DFT results

TiO(SeO$_{4}$) in No. 15; r2SCAN+rVV10; density 3.82 g/cm³; energy above competing phases 21 meV/atom; cohesive energy 4.91 eV/atom
MoAg in Pmma, on the lattice of MoIr; revTPSS; calculated band gap 0.00 eV
CsHgCl3 in P4/mmm; HSE06; calculated least direct gap 3.78 eV; density 4.62 g/cm³
Tl$_{2}$ZnBr$_{4}$ in No. 11; r2SCAN+rVV10; density 5.95 g/cm³; energy above competing phases -20 meV/atom; cohesive energy 2.76 eV/atom
NbMn2 in P63/mmc; r2SCAN; density 7.65 g/cm³; energy above competing phases -48 meV/atom; cohesive energy 4.35 eV/atom; states at Fermi level 0.78 per eV per atom
BeSnF4 in P2/c; rev-vdW-DF2; exfoliation energy 20.8 meV/Å²
Y$_{2}$ZnS$_{4}$ in No. 227; r2SCAN; density 3.73 g/cm³; cohesive energy 5.02 eV/atom
YCoGa2 in Cmcm, compare: mixture; PBE; band gap in PBE 0.00 eV